In experiments on TlBr (Pm-3m), the longitudinal speed of sound is 2.139 km/s (CsCl type, single crystal, 300 K, Hill average of single-crystal constants, ultrasonic pulse), the transverse speed of sound is 1.096 km/s (CsCl type, single crystal, 298 K, Hill average of single-crystal constants, ultrasonic pulse) and the Debye temperature is 115 K (from elastic constants). According to vdW-DF-cx, CsCl-type TlBr (Pm-3m) has a longitudinal wave velocity vl of 2.34 km/s, a transverse sound velocity of 1.24 km/s and a characteristic Debye temperature Θ of 133 K.
According to DFT-r2SCAN, K substituting for Sr in SrCa7 (Fm-3m) (1 in 4) has an energy of substitution of 0.6 eV.